Simulation summary

ordered HgTeSe1.5S0.5 (Cm, #8) | DFT (LDA) (remark: doubtful: it includes the strain energy of another functional's geometry) | enthalpy of mixing ΔH_mix from the C2/m end members HgTeSe2 and HgTeS2 4.803 meV per atom